crystal  symmetry  functional  optical dielectric constant  ionic permittivity  n  refractive index anisotropy (Δn)  sub-bandgap reflectance  electronic polarizability volume [Å³ per formula unit]
PbS3  P21/m, #11  r²SCAN and r²SCAN+rVV10  11.7  13.0  3.43  0.929  0.300  19.0